Computed values

Q: What does GW (G0W0@r2SCAN) give for CdPb2S3 [Immm]?
A: The theoretical band gap is 1.3 eV.

Q: What does r2SCAN+rVV10 give for a C2/m tantalum diarsenide (20-1)/I4/mmm Sr2ZnN2(110) junction?
A: The shortest distance across is 2.02 Å and the interface dipole is 3.07 eV.

Task: estimate the PBEsol+DMFT result for La2CoAg [P21/m] (+0.75% uniaxial strain along [010]).
Answer: largest lasting moment of a d shell in the paramagnet 0.130 μB, largest instantaneous moment of a d shell 1.445 μB and mass enhancement of the quasiparticles 1.136

Q: What does r2SCAN+rVV10 give for Y8As3PSe3 [R-3m]?
A: The interband ε2 (0.5 eV) is 41, the interband ε2 (0.75 eV) is 19, the interband ε2 (1 eV) is 17, the interband ε2 (1.25 eV) is 11, the interband ε2 (1.5 eV) is 6.5 and the interband ε2 (2 eV) is 3.3.

Q: What does r2SCAN+rVV10 with HSE06 band edges give for C on As's site in chalcopyrite CdSnAs2 [I-42d]?
A: The transition level above valence band (0/-1) is 0.02 eV and the transition level below conduction band (0/-1) is 0.25 eV.

Task: estimate the r2SCAN result for tetragonal Sn3Pt4LaBa2 [P-4m2].
Answer: mean Bader charge (Ba) 1.29 e, mean Bader charge (La) 1.43 e, mean Bader charge (Pt) -1.25 e and mean Bader charge (Sn) 0.34 e

Task: estimate the DD-RSH-CAM result for Li_Zn in tetragonal ZnCN2 [I-42d] (remark: further charges may be stable).
Answer: emission width at 300 K (electron capture at charge 0) 0.60 eV

Task: estimate the MACE-MPA-0 (machine-learned potential) result for cubic Mn3Ge [Pm-3n].
Answer: volume 12 Å³ per atom